With r²SCAN, we obtain for PbZn₄S₄Te in No. 160 a unit cell volume (hexagonal axes, 30 atoms) of 715.1 Å³ and a volume per atom of 23.84 Å³.